First-principles data

GeMoO4 (No. 109) was studied in r²SCAN+U, where its Curie point temperature equals 133 K, its MFA critical temperature T_c equals 234 K, its paramagnetic Curie–Weiss temperature equals 234 K, its spin-wave bandwidth equals 122 meV, its quadratic spin-wave dispersion coefficient equals 52 meV Å² and its exchange stiffness A equals 0.66 pJ/m.